We ran DFT-PBE on ScTiIr (Pnma) and found that its total spin moment is 0.00 μB/formula unit.
When CoCrMnSi (No. 216) is calculated with TASK, the total spin moment is 8.0 μB/formula unit.
We ran DFT-HSE06 on K2O3Ti (No. 63) and found that its total spin moment is 0.00 μB/formula unit.
When Cr2PtW (No. 40) is calculated with optB86b-vdW (remark: another spin order may be lower), the total spin moment is 0.74 μB/formula unit.
We ran r2SCAN+U on Mn2O5Sr2 (No. 55) and found that its total spin moment is 0.00 μB/formula unit.
We ran DFT-r2SCAN on O12Sc6Te (No. 148) and found that its total spin moment is 0.00 μB/formula unit.
We ran r2SCAN+rVV10 on Ca3C18F2 (P-62m) and found that its total spin moment is 0.00 μB/formula unit.
When Ag2O3Si (No. 19) is calculated with DFT-r2SCAN, the total spin moment is 0.00 μB/formula unit.
When RhTe4 (P21/c) is calculated with DFT-r2SCAN, the total spin moment is 0.00 μB/formula unit.
We ran r2SCAN+rVV10 on wurtzite LaN and found that its total spin moment is 0.00 μB/formula unit.
When Br2Fe2S (No. 63) is calculated with r2SCAN+rVV10, the total spin moment is 0.00 μB/formula unit.
When CdO5Zn4 (No. 119) is calculated with DFT-r2SCAN, the total spin moment is 0.00 μB/formula unit.
When Co2CuGe3 (No. 65) is calculated with DFT-r2SCAN, the total spin moment is 0.00 μB/formula unit.
We ran DFT-PBE on K2P2Pd (No. 71) and found that its total spin moment is 0.00 μB/formula unit.
When Ba2O6PtSi (No. 166) is calculated with DFT-r2SCAN, the total spin moment is 0.00 μB/formula unit.
When Mn2OS (P-4m2) is calculated with DFT-PBEsol, the total spin moment is 0.00 μB/formula unit.
When CrCuPd6 (No. 123) is calculated with optB88-vdW (remark: not the ground state), the total spin moment is 2.81 μB/formula unit.
When Sc5Ga3 (P63/mcm) is calculated with revTPSS, the total spin moment is 0.00 μB/formula unit.
We ran DFT-HSE06 on Hf2N4Zr (No. 63) and found that its total spin moment is 0.00 μB/formula unit.
We ran DFT-PBEsol on CoRh (No. 187) and found that its total spin moment is 2.46 μB/formula unit.
When Li7Mn20O40 (No. 8) is calculated with r2SCANh (remark: the magnetic order is undecided), the total spin moment is 11.00 μB/formula unit.
We ran HSEsol on Cd2OTe (No. 122) and found that its total spin moment is 0.00 μB/formula unit.
We ran DFT-HSE06 on FeIr2Rh (I-4m2) (remark: other calculations of this phase find no net moment) and found that its total spin moment is 3.98 μB/formula unit.
We ran SCAN on Cu6La4MnS10 (No. 2) and found that its total spin moment is 5.00 μB/formula unit.